Calculated properties

| Formula | Space group | Functional | Energy width ΔE of the hyperbolic window [eV] | Average interband dielectric loss factor ε″ over the 800–2500 nm band |
|---|---|---|---|---|
| In7Sn3Bi2 | P2/m | DFT-r2SCAN | 0.00 | 77 |
| ZrNb2Al | Cmcm | DFT-r2SCAN | 0.00 | 47 |
| rhombohedral AgCuGa2 | R3m | DFT-r2SCAN | 0.00 | 51 |
| tetragonal CuPtSn2Y | I-4m2 | DFT-r2SCAN | 0.00 | 20 |
| hexagonal B2Os3Pu | P6/mmm | DFT-r2SCAN | 0.00 | 47 |
| tetragonal HfRhRuSc | P4mm | DFT-r2SCAN | 0.00 | 40 |
| tetragonal CrTa4W3 | P4/mmm | DFT-r2SCAN | 0.00 | 27 |
| Ca6Ag5Al | Immm | DFT-r2SCAN | 0.00 | 23 |
| Mg2Zn2Al3 | C2/m | DFT-r2SCAN | 0.00 | 59 |
| Sr2Pd4In3 | Cmce | DFT-r2SCAN | 0.00 | 44 |
| tetragonal AlIr5Mg2Si2 | P4/mbm | DFT-r2SCAN | 0.00 | 36 |
| tetragonal Au2In6Sr | P4/mmm | DFT-r2SCAN | 0.00 | 69 |
| hexagonal SnZr5 | P-62m | DFT-r2SCAN | 0.00 | 43 |
| orthorhombic Mg3PdRh2 | Cmmm | DFT-r2SCAN | 0.00 | 23 |
| orthorhombic AgGa4 | Imma | DFT-r2SCAN | 0.00 | 83 |
| tetragonal As2BaPd2 | P4/nmm | DFT-r2SCAN | 0.00 | 29 |